Calculated properties

Calculations on YAuSnTe3 (space group Pnma) with r2SCAN+rVV10 yield an electric field gradient (EFG) V_zz at yttrium nuclei of 2.38 ×10²¹ V/m², an asymmetry parameter η of the Y EFG tensor of 0.33, an electric field gradient (EFG) V_zz at tin nuclei of -4.88 ×10²¹ V/m² and an asymmetry parameter η of the Sn EFG tensor of 0.80.
Calculations on TiRhAl (space group P63/mmc) with r²SCAN yield an electric field gradient (EFG) V_zz at aluminum nuclei of 1.71 ×10²¹ V/m², an asymmetry parameter η of the Al EFG tensor of 0.01, a magnitude of C_Q(Al) of 6.07 MHz and an Al NQR frequency ν_NQR (highest line) of 1.82 MHz.
Calculations on Rb2NaLiTe2 (space group Ibam) with r2SCAN+rVV10 yield an electric field gradient (EFG) V_zz at tellurium nuclei of 2.60 ×10²¹ V/m² and an asymmetry parameter η of the Te EFG tensor of 0.29.
With r²SCAN, we obtain for Ni14SnSb (space group P4/mmm) an electric field gradient (EFG) V_zz at tin nuclei of 2.05 ×10²¹ V/m², an asymmetry parameter η of the Sn EFG tensor of 0.00, an electric field gradient (EFG) V_zz at antimony nuclei of 2.82 ×10²¹ V/m², an asymmetry parameter η of the Sb EFG tensor of 0.00, a magnitude of C_Q(Sb) of 37.1 MHz and a Sb NQR frequency ν_NQR (highest line) of 11.1 MHz.
With r²SCAN, we obtain for Ag2HP3O9 (space group P-1) an electric field gradient (EFG) V_zz at hydrogen nuclei of 1.73 ×10²¹ V/m², an asymmetry parameter η of the H EFG tensor of 0.22, a magnitude of C_Q(H) of 0.120 MHz and a H NQR frequency ν_NQR (highest line) of 0.096 MHz.
With r²SCAN, we obtain for InZrS2 (space group P-3m1) an electric field gradient (EFG) V_zz at indium nuclei of 9.39 ×10²¹ V/m², an asymmetry parameter η of the In EFG tensor of 0.00, a magnitude of C_Q(In) of 175 MHz, an In NQR frequency ν_NQR (highest line) of 29.2 MHz, an electric field gradient (EFG) V_zz at zirconium nuclei of -2.00 ×10²¹ V/m² and an asymmetry parameter η of the Zr EFG tensor of 0.00.
With r2SCAN+rVV10, we obtain for AgInSnSe4 (space group Imma) an electric field gradient (EFG) V_zz at tin nuclei of -3.53 ×10²¹ V/m² and an asymmetry parameter η of the Sn EFG tensor of 0.42.
With r²SCAN, we obtain for YCuAgSi2 (space group I-4m2) an electric field gradient (EFG) V_zz at silver nuclei of -3.63 ×10²¹ V/m², an asymmetry parameter η of the Ag EFG tensor of 0.00, an electric field gradient (EFG) V_zz at silicon nuclei of 0.76 ×10²¹ V/m² and an asymmetry parameter η of the Si EFG tensor of 0.13.
Calculations on Y5NbN6 (space group C2/m) with r²SCAN yield an electric field gradient (EFG) V_zz at niobium nuclei of 1.48 ×10²¹ V/m², an asymmetry parameter η of the Nb EFG tensor of 0.33, a magnitude of C_Q(Nb) of 11.5 MHz and a Nb NQR frequency ν_NQR (highest line) of 1.89 MHz.
Calculations on CaMgMo2O8 (space group I-4m2) with r²SCAN yield an electric field gradient (EFG) V_zz at calcium nuclei of 5.18 ×10²¹ V/m², an asymmetry parameter η of the Ca EFG tensor of 0.00, a magnitude of C_Q(Ca) of 5.11 MHz, a Ca NQR frequency ν_NQR (highest line) of 1.09 MHz, an electric field gradient (EFG) V_zz at magnesium nuclei of 1.46 ×10²¹ V/m² and an asymmetry parameter η of the Mg EFG tensor of 0.00.
Calculations on NaInGe2Cl8 (space group P-1) with r2SCAN+rVV10 yield an electric field gradient (EFG) V_zz at sodium nuclei of -0.67 ×10²¹ V/m², an asymmetry parameter η of the Na EFG tensor of 0.36, a magnitude of C_Q(Na) of 1.69 MHz, a Na NQR frequency ν_NQR (highest line) of 0.865 MHz, an electric field gradient (EFG) V_zz at indium nuclei of -10.5 ×10²¹ V/m² and an asymmetry parameter η of the In EFG tensor of 0.27.
Calculations on BaRh2As2 (space group C2/c) with r²SCAN yield an electric field gradient (EFG) V_zz at barium nuclei of -3.88 ×10²¹ V/m², an asymmetry parameter η of the Ba EFG tensor of 0.50, a magnitude of C_Q(Ba) of 22.1 MHz, a Ba NQR frequency ν_NQR (highest line) of 11.5 MHz, an electric field gradient (EFG) V_zz at rhodium nuclei of -2.77 ×10²¹ V/m² and an asymmetry parameter η of the Rh EFG tensor of 0.38.
With r2SCAN+rVV10, we obtain for Rb2TcBr6 (space group Fm-3m) an electric field gradient (EFG) V_zz at rubidium nuclei of 0.012 ×10²¹ V/m², an asymmetry parameter η of the Rb EFG tensor of 0.00, a magnitude of C_Q(Rb) of 0.039 MHz, a Rb NQR frequency ν_NQR (highest line) of 0.020 MHz, an electric field gradient (EFG) V_zz at technetium nuclei of -0.022 ×10²¹ V/m² and an asymmetry parameter η of the Tc EFG tensor of 0.00.
Calculations on MgV4Sb2(PO4)6 (space group C2) with r2SCAN+U yield an electric field gradient (EFG) V_zz at magnesium nuclei of -1.56 ×10²¹ V/m², an asymmetry parameter η of the Mg EFG tensor of 0.62, a magnitude of C_Q(Mg) of 7.50 MHz, a Mg NQR frequency ν_NQR (highest line) of 2.11 MHz, an electric field gradient (EFG) V_zz at antimony nuclei of -13.4 ×10²¹ V/m² and an asymmetry parameter η of the Sb EFG tensor of 0.10.
Calculations on CsBa2Cl5 (space group P21/c) with r2SCAN+rVV10 yield an electric field gradient (EFG) V_zz at cesium nuclei of 5.28 ×10²¹ V/m², an asymmetry parameter η of the Cs EFG tensor of 0.25, a magnitude of C_Q(Cs) of 0.438 MHz and a Cs NQR frequency ν_NQR (highest line) of 0.093 MHz.
Calculations on Ra2Mg(BO3)2 (space group R-3m) with r²SCAN yield an electric field gradient (EFG) V_zz at boron nuclei of 2.62 ×10²¹ V/m², an asymmetry parameter η of the B EFG tensor of 0.00, a magnitude of C_Q(B) of 2.57 MHz, a B NQR frequency ν_NQR (highest line) of 1.29 MHz, an electric field gradient (EFG) V_zz at oxygen nuclei of -7.07 ×10²¹ V/m² and an asymmetry parameter η of the O EFG tensor of 0.68.